crystal, symmetry, theory, remark, result
K2PtBr4, P4/mmm, r2SCAN+rVV10, -, volume of the conventional unit cell (Z = 1) 227.2 Å³
TiTa2Si5Ge, C2, PBEsol, -, unit cell volume (Z = 2) 259.1 Å³; volume per atom 14.40 Å³
Sr2GaGeN, P21/m, PBEsol, -, conventional cell volume 227.9 Å³; number of formula units Z 2
Ti2NbWC3, Cm, PET-OMat-S (machine-learned potential), -, unit cell volume 164.8 Å³; number of atoms in the cell 14; volume per atom 11.77 Å³
bismuth oxyselenide, I4/mmm, LDA, -, unit cell volume (10 atoms) 177.5 Å³
TiW2Mo2C5, P3m1, OFR2, -, unit cell volume (Z = 1) 104.2 Å³
G-phase Hf6Co16Si7, -, r2SCAN, -, unit cell volume (Z = 4) 1443 Å³
BeB7, Cm, r2SCAN, -, unit cell volume (Z = 4) 234.6 Å³
fluorite-type lutetium dihydride, Fm-3m, vdW-DF3-opt2, -, unit-cell volume (Z = 4) 124.1 Å³
Cd3SeS2, Cmc21, PET-OMat-S+D3(BJ) (machine-learned potential), -, unit cell volume 631.9 Å³; number of atoms in the cell 24
Sr2Ca2Sb2S, I4/mmm, rev-vdW-DF2, -, unit cell volume 458.4 Å³; number of formula units Z 2; volume per atom 32.74 Å³
C2H6O2S, Cmcm, rVV10, doubtful: two programs disagree under rVV10, unit cell volume 398.8 Å³; number of formula units Z 4
orthorhombic silver(I) chromate, -, HSE06+D3, D3 may have made this false, unit cell volume 384.2 Å³; number of atoms in the cell 28
LaCo2AsN, Cmcm, PBEsol, -, cell volume (20 atoms) 279.1 Å³
V5Pt, Cmmm, MACE-MPA-0 (machine-learned potential), -, volume of the unit cell (12 atoms) 163.7 Å³
CaB2C2, I4/mcm, r2SCAN, -, unit cell volume (Z = 4) 211.2 Å³
ScCoGa3, Pm-3m, r2SCAN, -, unit cell volume 225.6 Å³; number of formula units Z 3
Sr2HfTaO6, C2/m, MACE-MPA-0 (machine-learned potential), -, cell volume 273.0 Å³; number of atoms in the cell 20
ScGaN2, C2/m, PET-OMat-S (machine-learned potential), -, volume of the unit cell 172.1 Å³; number of formula units Z 4
Ca2MgPt3Si4, P-4m2, r2SCAN, -, unit cell volume (Z = 1) 179.3 Å³
In4GaAs2Bi3, R3m, LDA, -, unit cell volume (hexagonal axes) 950.4 Å³; number of atoms in the cell 30; volume per atom 31.68 Å³
GeSb4S7, P-3m1, r2SCAN+rVV10, -, volume of the conventional unit cell 282.7 Å³; number of atoms in the cell 12
AuCu9Ga2, P3m1, PET-OMAD-S (machine-learned potential), -, unit cell volume (12 atoms) 151.6 Å³
Cu3SiO3, Pmc21, r2SCAN, -, unit-cell volume 745.4 Å³; number of formula units Z 8
CdHg4Zn3S8, R3m, Stillinger-Weber (force field), -, unit cell volume (hexagonal axes) 1101 Å³; number of atoms in the cell 48
Gd2Zn2O5, P2/m, r2SCAN, -, conventional cell volume 366.7 Å³; number of atoms in the cell 27; volume per atom 13.58 Å³
B2 ZrRu, Pm-3m, PBE, -, unit cell volume (Z = 1) 34.93 Å³; volume per atom 17.46 Å³
CrB2, R-3m, PET-OMat-S (machine-learned potential), -, "unit cell volume (hexagonal axes, 18 atoms) 141.3 Å³"
silicon dioxide, I41/amd, PBEsol, -, unit cell volume 105.1 Å³; number of formula units Z 4; volume per atom 8.754 Å³
Na2PdAs2, Cmcm, PBE, -, cell volume (20 atoms) 466.8 Å³; volume per atom 23.34 Å³
Rb2TcF6, P-3m1, PET-MAD-S 1.6 (machine-learned potential), -, cell volume 145.0 Å³; number of formula units Z 1
Li2TlGaTe4, I-4, PBEsol, -, volume of the conventional unit cell (16 atoms) 501.0 Å³; volume per atom 31.31 Å³